First-principles data

When hexagonal Hf<sub>3</sub>NiZn<sub>2</sub>Al<sub>3</sub> (P-62m) is calculated with DFT (r2SCAN), the calculated bandgap energy is 0.00 eV.
We ran DFT (r2SCAN) on Sr2Ca3Ag2 (C2/m) and found that its 46 component of the elastic stiffness tensor in Voigt notation is 0.3 GPa.
When Y3NbO7 (C2221) is calculated with DFT (r2SCAN), the refractive index for polarisation parallel to the a-axis is 2.105, the n (E ∥ b) is 2.104 and the refractive index for light polarized along the c axis is 2.063.
When Pt2NiIn (Cmcm) is calculated with PBEsol+DMFT at 600 K with a fixed double counting, the magnetic-ion share of the DMFT DOS at the gap edge where that share is smaller (0 if gapless or if a wide band sets the gap) is 0.00 %.
When orthorhombic GdNiSn (Pnma) is calculated with DFT (r2SCAN), the abs. cross section per particle volume (small sphere in water, 400–700 nm) is 16 μm²/μm³ and the abs. cross section per particle volume (small sphere in water, 700–1350 nm) is 7.0 μm²/μm³.
When orthorhombic Rh<sub>5</sub>Si<sub>3</sub> (Pbam) is calculated with DFT (r2SCAN), the distance between the nearest rhodium and silicon atoms is 2.33 angstrom.
When trigonal Sr<sub>3</sub>Fe<sub>2</sub>TiO<sub>9</sub> (P-3m1) is calculated with r2SCAN+U, the bulk modulus K is 169 GPa.
We ran DFT (r2SCAN) on rhombohedral Sc<sub>2</sub>MgTiB<sub>4</sub>N<sub>2</sub> (R-3m) and found that its theoretical density is 3.87 g/cc, its signed distance to the hull of all other phases (positive above) is 86 meV/atom, its atomisation energy per atom is 6.07 eV/atom and its density of states at the Fermi level is 0.19 per eV per atom.
We ran r2SCAN+rVV10 on triclinic C<sub>12</sub>H<sub>16</sub>CuN<sub>2</sub>O<sub>8</sub> (P-1) and found that its V/N is 8.5 Å3/atom.
When Bi2ZnPdO6 (R3) is calculated with DFT (r2SCAN) (remark: signs depend on the cell's orientation), the electronic part of the linear electro-optic coefficient r<sub>13</sub> is 0.11 pm/V, the electronic part of the linear electro-optic coefficient r<sub>33</sub> is 1.87 pm/V, the electronic part of the linear electro-optic coefficient r<sub>51</sub> is 0.12 pm/V, the electronic part of the linear electro-optic coefficient r<sub>11</sub> is -0.46 pm/V, the electronic part of the linear electro-optic coefficient r<sub>41</sub> is 0.00 pm/V and the electronic part of the linear electro-optic coefficient r<sub>22</sub> is -2.26 pm/V.
When NdRu2P2 (I4/mmm, tetragonal) is calculated with DFT (r2SCAN), the density of states at the Fermi level is 0.38 per eV per atom.
When the (110) surface of In7GaO12 (C2/c) (ending in InO3 over 2 In, from the bulk band edges) is calculated with DFT (r2SCAN), the valence band maximum below the vacuum level is 6.24 eV.
We ran DFT (r2SCAN) on tetragonal CaPdPtIn<sub>2</sub> (P4/nmm) and found that its V/N is 22.0 Å3/atom.
We ran HSE06+SOC on electrons as charge carriers in rhombohedral NaInS<sub>2</sub> (R-3m) and found that its thermopower S with 1e+18 carriers/cm³ at 600 K is -571 μV/K, its thermopower S with 1e+19 carriers/cm³ at 600 K is -374 μV/K, its thermopower S with 1e+20 carriers/cm³ at 600 K is -188 μV/K and its thermopower S with 1e+21 carriers/cm³ at 600 K is -62 μV/K.
When trigonal MgIr<sub>2</sub>Sn<sub>2</sub> (P-3m1) (ε<sub>biax</sub> = +0.75% in the (11-20) plane) is calculated with optB88-vdW, the calculated bandgap energy is 0.00 eV.
When monoclinic Ti<sub>2</sub>TaNbC<sub>4</sub> (P2/m) is calculated with DFT (r2SCAN), the 44 component of the elastic stiffness tensor in Voigt notation is 232 GPa, the 55 component of the elastic stiffness tensor in Voigt notation is 226 GPa, the 66 component of the elastic stiffness tensor in Voigt notation is 212 GPa, the 15 component of the elastic stiffness tensor in Voigt notation is -21.2 GPa, the 25 component of the elastic stiffness tensor in Voigt notation is 20.4 GPa and the 35 component of the elastic stiffness tensor in Voigt notation is -3.0 GPa.